First-principles data

HSE06 gives C_Si-F_C in 4H-silicon carbide a pairing energy (> 0 is attractive) for C_Si^0 + F_C^3+ → (C_Si–F_C)^3+ of 1.77 eV, a pairing energy (> 0 is attractive) for C_Si^0 + F_C^2+ → (C_Si–F_C)^2+ of 2.09 eV, a pairing energy (> 0 is attractive) for C_Si^0 + F_C^+ → (C_Si–F_C)^+ of 1.33 eV, a pairing energy (> 0 is attractive) for C_Si^0 + F_C^0 → (C_Si–F_C)^0 of 2.22 eV, a pairing energy (> 0 is attractive) for C_Si^0 + F_C^- → (C_Si–F_C)^- of 2.37 eV and a pairing energy (> 0 is attractive) for C_Si^0 + F_C^- + 2 e⁻ → (C_Si–F_C)^3- of 2.39 eV. HSE06 gives S_O-Ga_i in β-gallium oxide (C2/m) a pairing energy (> 0 is attractive) for S_O^0 + Ga_i^+ → (S_O–Ga_i)^+ of 0.23 eV. r2SCAN predicts that Si_As-V_As in cubic boron arsenide (remark: Si_As–v_As(0) can rearrange into a lower defect; v_As(+1) can rearrange into a lower defect) has a pairing energy (> 0 is attractive) for Si_As^- + V_As^+ → (Si_As–V_As)^0 of 0.45 eV. HSE06 gives a vacancy of O next to interstitial H in ZrSiO4 (I41/amd) a pairing energy (> 0 is attractive) for E_F at the VBM of -0.13 eV, a pairing energy (> 0 is attractive) for Fermi level at the host's own trapped electron's level of 0.76 eV and a pairing energy (> 0 is attractive) for neutral defects of 2.33 eV. HSE06 gives Mg_Zr-N_O in m-zirconia (remark: the host may rearrange around N_O(+3)) a pairing energy (> 0 is attractive) for Mg_Zr^0 + N_O^3+ → (Mg_Zr–N_O)^3+ of 3.42 eV and a pairing energy (> 0 is attractive) for Mg_Zr^2- + N_O^3+ → (Mg_Zr–N_O)^+ of 2.58 eV. r2SCAN predicts that F on O's site next to a vacancy of Y in cubic Y2O3 (Ia-3) has a pairing energy (> 0 is attractive) for F_O^+ + V_Y^3- → (F_O–V_Y)^2- of 1.49 eV. HSE06 predicts that Ga on Al's site next to a vacancy of Al in θ-Al2O3 (C2/m) (remark: the host may rearrange around v_Al(+1)) has a pairing energy (> 0 is attractive) for Ga_Al^0 + V_Al^+ → (Ga_Al–V_Al)^+ of -0.69 eV. HSE06 predicts that C on N's site next to O on N's site in wurtzite GaN (P63mc) has a pairing energy (> 0 is attractive) for C_N^0 + O_N^+ → (C_N–O_N)^+ of 0.12 eV and a pairing energy (> 0 is attractive) for C_N^- + O_N^+ → (C_N–O_N)^0 of 0.52 eV. PBE0 gives N_O-N_O in IGZO (P2/m) (atomically ordered alloy) (remark: the host may rearrange around N_O(+2)) a pairing energy (> 0 is attractive) for N_O^0 + N_O^2+ → (N_O–N_O)^2+ of 2.52 eV. HSE06 gives N on S's site next to Re on Mo's site in 2H-MoS2 (P63/mmc) (remark: the donor level of Re_Mo is probably too deep) a pairing energy (> 0 is attractive) for E_F at midgap of 0.53 eV and a pairing energy (> 0 is attractive) for neutral defects of 1.25 eV. HSE06 predicts that Y_Hf-V_O in ferroelectric orthorhombic hafnium oxide has a pairing energy (> 0 is attractive) for E_F at midgap of 0.74 eV and a pairing energy (> 0 is attractive) for neutral defects of 3.88 eV. HSE06 gives Ge on C's site next to O on C's site in C (Fd-3m) a pairing energy (> 0 is attractive) for Ge_C^0 + O_C^2+ → (Ge_C–O_C)^2+ of 1.95 eV, a pairing energy (> 0 is attractive) for Ge_C^0 + O_C^+ → (Ge_C–O_C)^+ of 2.03 eV, a pairing energy (> 0 is attractive) for Ge_C^0 + O_C^0 → (Ge_C–O_C)^0 of 2.02 eV, a pairing energy (> 0 is attractive) for Ge_C^0 + O_C^- → (Ge_C–O_C)^- of 2.47 eV and a pairing energy (> 0 is attractive) for Ge_C^0 + O_C^2- → (Ge_C–O_C)^2- of 3.14 eV. r2SCAN predicts that B_Ge-S_Ge in germanium has a pairing energy (> 0 is attractive) for B_Ge^- + S_Ge^2+ → (B_Ge–S_Ge)^+ of 0.36 eV and a pairing energy (> 0 is attractive) for B_Ge^- + S_Ge^+ → (B_Ge–S_Ge)^0 of 0.16 eV. HSE06 gives F on O's site next to F on O's site in anatase TiO2 (I41/amd) a pairing energy (> 0 is attractive) for Fermi level at the host's own trapped hole's level of -0.06 eV, a pairing energy (> 0 is attractive) for E_F at midgap of -0.06 eV, a pairing energy (> 0 is attractive) for E_F at the CBM of -0.06 eV and a pairing energy (> 0 is attractive) for neutral defects of -0.06 eV. r2SCAN gives C on Si's site next to O on N's site in beta-Si3N4 (P63/m) (remark: some electrons of C_Si–O_N(-3) may be the host's own; the host may rearrange around O_N(-1)) a pairing energy (> 0 is attractive) for C_Si^2- + O_N^- → (C_Si–O_N)^3- of 1.49 eV.